First-principles data

At the DFT-LDA level, PdGa2 [No. 225] shows a lowest zone-centre optic mode frequency (negative when imaginary) of 168.2 cm-1.
According to r2SCAN meta-GGA, the (110) surface of AgCuGa2Se4 [I-4] (remark: perhaps lowered by a distortion) has a specific surface energy of 0.7 J m-2.
At the r2SCAN meta-GGA level, Zr2RuPdBi2 [No. 122] shows a K/G of 2.42, a longitudinal sound velocity of 4.41 km/s, a S-wave velocity V_S of 2.28 km/s, an average sound speed v_avg of 2.55 km/s, a Debye temperature T_D of 270 K and an amorphous limit of the lattice thermal conductivity of 0.63 W/m-K.
At the HSE06 hybrid DFT level, CaFe3Si4O12 [C2] shows a maximum absolute site-projected moment within Fe spheres of 3.51 μB.